| Formula | Symmetry | Functional | C$_{v}$(50 K) [J/(mol K)] | C$_{v}$(100 K) [J/(mol K)] | C$_{v}$(200 K) [J/(mol K)] | C$_{v}$(298 K) [J/(mol K)] | C$_{v}$(600 K) [J/(mol K)] | C$_{v}$(1000 K) [J/(mol K)] |
|---|---|---|---|---|---|---|---|---|
| Cu$_{5}$Ge | Cmmm | r2SCAN | 43.2 | 100.2 | 134.4 | 142.2 | 147.6 | 148.8 |
| NiSi(BO$_{3}$)$_{2}$ | R-3 | r²SCAN+U | 6 | 32 | 94 | 139 | 204 | 230 |
| Ta$_{10}$Ga$_{6}$N | P-31m | r2SCAN | 116 | 258 | 362 | 393 | 415 | 422 |
| Au$_{3}$NbTe$_{4}$ | P-43m | r²SCAN+rVV10 | 98.4 | 156.0 | 186.4 | 193.6 | 197.6 | 199.2 |
| Sr$_{2}$Si$_{5}$N$_{8}$ | Pmn2$_{1}$ | r2SCAN | 30 | 80 | 165 | 228 | 320 | 351 |
| IrCuAl$_{2}$ | Cmme | r2SCAN | 18.4 | 48.4 | 78.4 | 88.8 | 96.8 | 98.8 |
| monoclinic Cs$_{2}$CdI$_{4}$ | P2$_{1}$/m | r²SCAN+rVV10 | 131.6 | 159.6 | 170.1 | 172.9 | 174.3 | 174.3 |
| ordered SnSe$_{0.5}$S$_{1.5}$ | Cm | r²SCAN+rVV10 | 18.3 | 41.7 | 62.7 | 69.0 | 73.2 | 74.4 |
| TaVO$_{4}$ | P2/c | r²SCAN+U | 12.0 | 38.4 | 85.2 | 111.0 | 137.4 | 145.2 |
| L12 NbIr$_{3}$ | - | r2SCAN | 26.4 | 66.8 | 89.6 | 95.2 | 98.4 | 99.2 |
| spinel MgAl$_{2}$S$_{4}$ | - | r2SCAN | 16.8 | 65.1 | 127.4 | 149.8 | 168.0 | 172.2 |
| Ca3MgFe2(CO3)6 | P-1 | r²SCAN+U | 72 | 213 | 378 | 468 | 618 | 690 |
| Sr4PtTi3O12 | P4/m | r2SCAN | 70 | 184 | 328 | 398 | 468 | 486 |
| HgFe(SCN)$_{4}$ | I-4 | r2SCAN | 91 | 157 | 225 | 260 | 302 | 325 |
| Cs2CoCl4 | Pnma | r²SCAN+U+rVV10 | 93.8 | 133.0 | 158.9 | 166.6 | 172.9 | 173.6 |
| ScIn$_{2}$AlO$_{6}$ | R3 | r2SCAN | 20 | 64 | 144 | 188 | 231 | 242 |
| Sc$_{4}$Ir$_{7}$Ge$_{6}$ | Im-3m | r2SCAN | 114 | 265 | 371 | 398 | 418 | 422 |
| Sr$_{2}$ScTaO$_{6}$ | P2$_{1}$/c | r2SCAN | 38 | 95 | 167 | 201 | 234 | 244 |
| HoPS$_{4}$ | I4$_{1}$/acd | r2SCAN | 36.6 | 74.4 | 112.2 | 128.4 | 143.4 | 147.6 |
| AgBiSnS$_{3}$ | P2$_{1}$/m | r²SCAN+rVV10 | 66.0 | 108.6 | 136.2 | 143.4 | 148.2 | 148.8 |
| CrFeP | Pnma | r2SCAN | 4.5 | 24.3 | 51.9 | 62.7 | 71.4 | 73.5 |
| ordered Sr$_{0.5}$Ca$_{0.5}$Te | R-3m | r²SCAN+rVV10 | 23.8 | 39.8 | 47.0 | 48.6 | 49.6 | 49.8 |
| SrCaO2 | P4/mmm | r2SCAN | 14.0 | 44.4 | 76.0 | 87.6 | 96.4 | 98.4 |
| ZnNiGeO$_{4}$ | P4$_{1}$22 | r²SCAN+U | 12.6 | 44.1 | 98.7 | 129.5 | 160.3 | 169.4 |